Computed values

[r²SCAN with HSE06 band edges] VSi2 on Si(001), with segregated S (remark: this method failed its lab check): electron barrier = 0.52 eV, hole barrier = 0.60 eV
[r2SCAN] Sr₂TeSeV₄O₁₆ (C2/m, monoclinic), ε_[100] = +1%, uniaxial (remark: doubtful): hole mass (harmonic mean over directions) = 2.689 m_e
[r²SCAN+U+rVV10] cesium calcium manganese iodide Cs₂CaMnI₆ (P3̄m1, trigonal): largest spin moment within a sphere = 4.63 μB
[SCAN] Be3Al2Si6O18 (P6/mcc): formation energy = -3.11 eV/atom [experimental value: formation enthalpy -9007 kJ/mol (beryl, 298 K)]
[r2SCAN] Na2Mg(CO3)2 (R-3): highest polar longitudinal frequency = 1591 cm-1
[r2SCAN] Ta-Mn-Ni compound TaMn₃Ni₁₂ (Im3̄m, cubic): density = 9.55 g/cm³, energy above competing phases = 12 meV/atom, cohesive energy = 4.82 eV/atom, states at Fermi level = 0.65 per eV per atom
[r²SCAN+rVV10] Ca₃GeO (001) [Imma]/RuSb₂ (110) [Pnnm] stack: work of separation = 1.44 J/m², shortest distance across = 2.88 Å, interface dipole = -2.18 eV
[r2SCAN] SrCaGaGeN (P21/m), at 300 K: lattice thermal conductivity within one 100 nm grain (a) = 2.3 W/(m K), lattice thermal conductivity within one 100 nm grain (b) = 3.7 W/(m K), lattice thermal conductivity within one 100 nm grain (c) = 1.5 W/(m K)
[r2SCAN] scandium niobium gallium carbide Sc₂Nb₄Ga₃C₃ (C2/c, monoclinic): plasma frequency = 2.34 eV, rms Fermi velocity = 2.37 ×10⁵ m/s, resistivity times mean free path = 23.1 ×10⁻¹⁶ Ω m², lowest plasma frequency = 2.04 eV, highest plasma frequency = 2.64 eV, resistivity times mean free path along best axis = 18.1 ×10⁻¹⁶ Ω m²
[r2SCAN] niobium ruthenium boride Nb₇Ru₆B₈ (P6/m, hexagonal) (remark: without LO-TO splitting): highest zone-center phonon = 669 cm-1
[r²SCAN+D3] arsenic-antimony-tellurium-selenium glass (28 at.% As, 8 at.% Sb, 28.8 at.% Te and 35.2 at.% Se) (remark: a learned potential made the glass): formation energy = 0.009 eV/atom
[r²SCAN+rVV10 with HSE06 band edges] Ag₂GeO₃ (011) [P2₁2₁2₁]/InGaSb₂ (100) [P4̄m2] [zincblende (110)] stack: valence offset (film less substrate) = -1.38 eV, conduction offset (film less substrate) = -0.25 eV